{"formula": "monoclinic ordered SrZnInAl1.5Ga0.5", "sg": "C2, #5", "case": "using the Sr2Zn2In2Cd3Ga cell parameters", "xc": "r²SCAN+rVV10", "density of states N(E) averaged over approximately E_F ± 0.2 eV [states/eV per atom]": 0.306}
{"formula": "triclinic Cu2FeSbO6", "sg": "P1, #1", "xc": "r²SCAN+U", "energy above hull (E_hull) [meV/atom]": 73, "density [g/cm³]": 6.27, "ΔE_f with SOC [eV/atom]": -1.265}
{"formula": "1H-CaAlSi", "sg": "P-6m2", "xc": "r2SCAN", "shear modulus [GPa]": 43.4, "Young's modulus [GPa]": 105, "Poisson's ratio": 0.21, "density [g/cm³]": 2.36, "bulk modulus (K) [GPa]": 55.3, "universal anisotropy index A^U": 0.44}
{"formula": "tetragonal K2NaOI", "sg": "P4/mmm, #123", "xc": "LDA", "remark": "doubtful: it includes the strain energy of another functional's geometry", "formation enthalpy [eV/atom]": -1.48}
{"formula": "orthorhombic SrLaCuTe2Se", "sg": "Cmcm, #63", "xc": "r²SCAN+rVV10", "band gap pressure coefficient [meV/GPa]": -42.1, "theoretical dE_g/d ln V [eV]": 1.94, "theoretical change in the smallest direct energy gap per unit volumetric strain [eV]": 1.01, "bulk modulus (K) [GPa]": 46.0}
{"formula": "tetragonal LaSnO (101)", "sg": "P4/nmm, #129", "case": "outermost layer Sn, subsurface O", "xc": "r2SCAN", "work function [eV]": 3.25}
{"formula": "hexagonal Y2Zn2Te", "sg": "P-6m2, #187", "xc": "r2SCAN", "mean imaginary part of the interband dielectric function from 800 to 2500 nm": 26}
{"formula": "rhombohedral Y3ScO6", "sg": "R-3, #148", "case": "Y monovacancy", "xc": "r²SCAN with HSE06 band edges", "zero-phonon transition energy for electron capture by the q = -2 defect [eV]": 4.15, "reorganisation energy λ for electron capture by a centre of charge -2 [eV]": 1.18, "mean phonon energy E_ph for capture of an electron by the -2 charge state [meV]": 54, "lower bound on the electron–phonon coupling strength (Huang–Rhys S) for electron capture at defect charge -2": 21.8, "configuration-coordinate crossing-point barrier for electron capture by the -2 charge state [eV]": 1.85, "PL peak position for radiative electron capture by the -2 charge state [eV]": 2.96}
{"formula": "trigonal Cd6SSe4Te", "sg": "P3m1, #156", "xc": "PBEsol", "lowest q = 0 optical phonon frequency ν_opt (minus sign if imaginary) [1/cm]": 19.79, "lattice thermal conductivity (κ_xx + κ_yy + κ_zz)/3 at 300 K [W m⁻¹ K⁻¹]": 3.865, "κ_L perpendicular to c at 300 K [W m⁻¹ K⁻¹]": 4.085, "orientation-averaged phonon thermal conductivity at 300 K for isotopically pure material [W m⁻¹ K⁻¹]": 3.924}
{"formula": "monoclinic SbNO", "sg": "Cc, #9", "xc": "PBEsol", "theoretical bandgap energy [eV]": 1.19}
{"formula": "orthorhombic Ho2Se3", "sg": "Fddd, #70", "xc": "r²SCAN+rVV10", "maximum phonon frequency [1/cm]": 223, "ω_LO,max at Γ [1/cm]": 223, "mean vibrational frequency [1/cm]": 128, "Debye characteristic temperature from the first moment of the phonon spectrum [K]": 246, "largest phonon band gap [1/cm]": 0, "energy of zero-point lattice vibrations [meV/atom]": 23.8}
{"formula": "trigonal S", "sg": "P3221, #154", "case": "+1.5% strain along the [0001] axis, no transverse cell relaxation", "xc": "HSE06+D3", "theoretical bandgap energy [eV]": 3.27, "experiment": "unstrained S (Fddd): band gap = 2.65 eV (298 K)"}